Simulation summary

At the r2SCAN and r2SCAN+rVV10 level, BaMgS2 in Pnma shows a static relative permittivity of 11. At the DFT-r2SCAN level, GaAl(PO4)2 in C2 shows a static relative permittivity of 4. According to r2SCAN+D3(BJ)-ATM, spinel ZnGa2O4 in Fd-3m (-0.5% uniaxial strain along [111]) has a static relative permittivity of 10. In the lab, unstrained ZnGa2O4 (spinel, Fd-3m) shows a static permittivity of 9.8 (ceramic). According to r2SCAN and HSE06, CuMg14ZnO16 in P4/mmm has a static relative permittivity of 11. According to r2SCAN and r2SCAN+rVV10, Ag3VSe2S2 in Cmm2 has a static relative permittivity of 6. At the DFT-HSE06 level, PbDy2Te4 in P2/m shows a static relative permittivity of 28. According to DFT-PBEsol, BaSrSe2O8 in R-3 has a static relative permittivity of 11.